Calculated properties

1. O₉Sc₂Ti₄ in Cc, No. 9: r²SCAN+U 1D u_rms(Sc) at 0 K 0.040 Å, 1D u_rms(Ti) at 0 K 0.039 Å, 1D u_rms(O) at 0 K 0.054 Å